Simulation summary

* Mo1 Pt14 Zn1 (space group P4/mmm, no. 123): DFT-r2SCAN unscreened Drude plasma frequency ħω_p 4.41 eV, smallest principal value of unscreened ħω_p 3.50 eV, quasi-static Q_LSPR (−ε1/ε2) at 633 nm 0.79, solar energy absorption of an opaque layer 24 %, daylight transmittance of a 10 nm film 14 %, hyperbolic bandwidth 0.00 eV
* Au1 Ba3 Ge2 In3 (space group P-62m, no. 189): DFT-r2SCAN unscreened Drude plasma frequency ħω_p 2.39 eV, smallest principal value of unscreened ħω_p 2.08 eV, lowest plasmon excitation energy 10.50 eV, quasi-static Q_LSPR (−ε1/ε2) at 633 nm 0.15, solar energy absorption of an opaque layer 42 %, daylight transmittance of a 10 nm film 22 %